rhombohedral PdY$_{7}$Br$_{12}$ in R$\bar{3}$ / r²SCAN+rVV10 / calculated band gap: 0.2 eV
tetragonal Sn$_{2}$BeMgAs$_{4}$ in I$\bar{4}$, electrons in the conduction band / r²SCAN + spin-orbit coupling (remark: The undoped crystal's own electrons and holes change the coefficient by 10 μV/K or more up to 10¹⁸ per cm³ at 900 K, and the second set's often at heavier doping and lower temperature too. Those values hang on the gap, and on giving electrons and holes the same relaxation time. r2SCAN usually makes a gap too narrow. HSE06 gives these bands a gap of 1.20 eV) / thermoelectric power at 900 K and a carrier density of 1e+18 cm⁻³: -507 μV K⁻¹ / thermoelectric power at 900 K and a carrier density of 1e+19 cm⁻³: -364 μV K⁻¹ / thermoelectric power at 900 K and a carrier density of 1e+20 cm⁻³: -193 μV K⁻¹ / thermoelectric power at 900 K and a carrier density of 1e+21 cm⁻³: -103 μV K⁻¹
demicheleite-(I) (BiSI), structure relaxed with r2SCAN+rVV10 / G₀W₀@r²SCAN / calculated band gap: 2.7 eV [observed: optical gap = 1.64 eV (optical absorption)]
monoclinic RhCuLi$_{2}$O$_{4}$ in P2/m, neutral V$_{Rh}$, 32-site supercell, all Δμ = 0 relative to the elemental phases / r²SCAN+D3(BJ) / E$_{form}$: 3.4 eV
WC-type MoP(0001)/triclinic Ca$_{2}$V$_{2}$O$_{7}$(001) interface, fit 3 / r²SCAN+rVV10 with HSE06 band edges (remark: this method failed a lab check: a barrier's change between two metals on one substrate) / n-SBH: 0.738 eV / p-SBH: 3.77 eV
tetragonal TaSnBa$_{2}$O$_{6}$ in I4/m / r²SCAN / lightness (L*): 35 / a* (CIELAB colour): -3 / b* (CIELAB color): -12 / CIELAB chroma C*: 12
beta-Ga2O3 in C2/m, Be on Ga's site next to Sn on Ga's site / r²SCAN / lowest energy found at a separation of 4.47 Å relative to the nearest-neighbor pair (charge state 0): 0.22 eV
rhombohedral AlBiO$_{3}$ / HSE06 / calculated band gap: 4.1 eV
rhombohedral SnIn$_{2}$ZnF$_{6}$ in R$\bar{3}$ / r²SCAN shifted to the HSE06 gap / real part of the refractive index at 589 nm with the electric field perpendicular to c: 2.09 / index of refraction along c at a wavelength of 589 nm: 3.11
orthorhombic SnZr$_{2}$K$_{2}$O$_{7}$ in Pnma / HSE06 / calculated E$_{g}$^dir: 4.87 eV / calculated band-gap energy (incl. SOC): 4.87 eV
monoclinic W$_{2}$InLiO$_{8}$ in C2/c, T = 300 K / r²SCAN / κ$_{L}$: 3.8 W/(m K) / κ$_{L}$ (isotopically pure): 3.8 W/(m K) / lattice thermal conductivity of a polycrystal with 100 nm grains: 2.9 W/(m K) / thermal diffusivity α (lattice only): 1.4 mm²/s / isochoric heat capacity Cv: 2.65 MJ/(m³ K) / specific-heat-weighted anharmonic phonon linewidth in percent of frequency: 2.4
RbEuS2 in R-3m, (11-20) surface, 8.3 Å film / PBEsol / magnetic moment per atom: 1.5 μB per atom
monoclinic AlMn$_{8}$CrTa$_{2}$ in Cm / r²SCAN / occupation n_5d per Ta atom: 4.2 / barycentre of the filled part of the Ta 5d band referenced to the Fermi energy: -2.25 eV / occupation n_3d per Cr atom: 5.0 / barycentre of the filled part of the Cr 3d band referenced to the Fermi energy: -2.07 eV / occupation n_3d per Mn atom: 5.7 / barycentre of the filled part of the Mn 3d band referenced to the Fermi energy: -2.85 eV
orthorhombic Ta$_{2}$Ca$_{2}$O$_{7}$ in Cmc2$_{1}$, p-type carriers / r²SCAN + spin-orbit coupling / thermoelectric power at 300 K and a carrier density of 1e+18 cm⁻³: 684 μV K⁻¹ / thermoelectric power at 300 K and a carrier density of 1e+19 cm⁻³: 486 μV K⁻¹ / thermoelectric power at 300 K and a carrier density of 1e+20 cm⁻³: 291 μV K⁻¹ / thermoelectric power at 300 K and a carrier density of 1e+21 cm⁻³: 110 μV K⁻¹
hexagonal MoTe$_{2}$ in P$\bar{6}$m2 / r²SCAN + spin-orbit coupling (remark: The undoped crystal's own electrons and holes change the coefficient by 10 μV/K or more up to 10¹⁹ per cm³ at 900 K, and the second set's often at heavier doping and lower temperature too. Those values hang on the gap, and on giving electrons and holes the same relaxation time. r2SCAN usually makes a gap too narrow. HSE06 gives these bands a gap of 1.25 eV) / intrinsic charge-carrier density (n$_{i}$, 600 K): 1.5e+16 cm^-3 / intrinsic charge-carrier density (n$_{i}$, 900 K): 8.2e+17 cm^-3
orthorhombic Bi$_{2}$MgCa$_{2}$ in Cmc2$_{1}$ / HSE06 / calculated E$_{g}$^dir: 1.02 eV / calculated band-gap energy (incl. SOC): 0.20 eV / calculated SOC-corrected minimum direct gap: 0.51 eV
Si, Zn$_{Si}$-H$_{i}$ pair / HSE06 / pairing energy (Zn$_{Si}$′ + H$_{i}^{•}$ → (Zn$_{Si}$-H$_{i}$)$^{×}$, energy cost of separating the pair): 1.42 eV / pairing energy (Zn$_{Si}$′′ + H$_{i}^{•}$ → (Zn$_{Si}$-H$_{i}$)′, energy cost of separating the pair): 1.79 eV
1L MoSi$_{2}$N$_{4}$/NbSe$_{2}$ interface / r²SCAN+rVV10 with HSE06 band edges (remark: this method failed a lab check: a barrier's change between two contacts, against spectra) / n-SBH: 1.92 eV / p-SBH: 0.457 eV
tetragonal AgY$_{2}$Sb$_{4}$ in P$\bar{4}$m2 / r²SCAN+rVV10 / average volume per atom: 26 Å³/atom
C54 TiSi$_{2}$, Si 2p XPS peak, reference: silicon, in space group 227 / r²SCAN / Fermi-level-referenced binding energy (BE): 98.79 eV / core-electron binding energy shift (ΔCEBE): 0.00 eV / ΔBE (initial-state contribution): 0.36 eV / BE shift due to core-hole screening: -0.36 eV
NaCl-type SnSe / HSE06 + spin-orbit coupling / intrinsic charge-carrier density (n$_{i}$, 300 K): 5.7e+17 cm^-3 / intrinsic charge-carrier density (n$_{i}$, 600 K): 8.9e+18 cm^-3 / intrinsic charge-carrier density (n$_{i}$, 900 K): 2.9e+19 cm^-3
orthorhombic GaAu$_{3}$Si in Cmcm / r²SCAN / density of states at the Fermi energy: 0.38 per eV per atom
Cs2NaGa3F12 in R-3m / r²SCAN / energy above hull (E$_{hull}$): 0.0 meV per atom / cohesive energy: 4.23 eV atom⁻¹ / D$_{calc}$: 4.27 g/cm^3
amorphous As45Te55 / HSE06 (remark: a learned potential made the glass) / calculated E$_{g}$ excluding tail states: 1.300 eV